First-principles data

NbIr [P4/mmm] by HSE12s => volume of the conventional unit cell 31.03 Å³, number of formula units Z 1
NbZn₂ [P6/mmm] by MACE-MPA-0 (machine-learned potential) => unit cell volume (Z = 1) 45.76 Å³
SnSiC [Cm] by HISS+SOC => cell volume 195.7 Å³, number of atoms in the cell 12
HfVSiGe [Pmm2] by PET-MAD-S 1.6 (machine-learned potential) (remark: doubtful: it relaxed to a cell whose proportions differ from the given one's by over 8%) => unit cell volume 130.4 Å³, number of formula units Z 2, volume per atom 16.30 Å³
orthorhombic perovskite CsCaI₃ by r2SCAN+rVV10 => unit cell volume 891.4 Å³, number of atoms in the cell 20, volume per atom 44.57 Å³
BaSrCu₂Zn₂ [P3̄m1] by DFT-LDA => unit cell volume 137.1 Å³, number of atoms in the cell 6
C [R3̄m] by GFN1-xTB (tight binding) => cell volume (hexagonal axes) 103.2 Å³, number of atoms in the cell 12
Ruddlesden-Popper K₃Cu₂F₇ by r2SCAN+U => volume of the conventional unit cell (Z = 2) 345.6 Å³
BaSrNi₂O₆ [P6̄m2] by PET-OMAD-S (machine-learned potential) => conventional cell volume 123.8 Å³, number of formula units Z 1, volume per atom 12.38 Å³
CdZnO₂ [P4/mmm] by DFT (PBEsol) => unit-cell volume 46.42 Å³, number of formula units Z 1
AsI3 [R-3] by HSE06+D3 => unit cell volume (hexagonal axes, 24 atoms) 855.8 Å³
Hf₄AuC₂S [P6̄m2] by r2SCAN meta-GGA => volume of the unit cell (Z = 1) 125.1 Å³